Crystal	Space group	System	Method	Result
SiTa₂	P-3m1, No. 164	-1% biaxial strain in the (10-10) plane	HISS	lowest optical phonon at the zone centre (negative if imaginary) 123.4 cm⁻¹
As₂O₇RbSc	P2₁/c, No. 14	-	DFT (r2SCAN)	energy above hull 0.0 meV/atom; cohesive energy 4.91 eV/atom; density 3.69 g/cm³
BaCr₂O₈Rb₂	R-3m, No. 166	-	DFT (r2SCAN)	field gradient Vzz (Rb) -2.29 ×10²¹ V/m²; field gradient's asymmetry (Rb) 0.00; quadrupole coupling size (Rb) 7.41 MHz; highest NQR line (Rb) 3.70 MHz; field gradient Vzz (Ba) -18.6 ×10²¹ V/m²; field gradient's asymmetry (Ba) 0.00
BCo	Pnma, No. 62	at 600 K	DFT (r2SCAN)	median speed (heat carriers along the worst direction) 2.6 km/s; median lifetime (heat carriers along the worst direction) 3.9 ps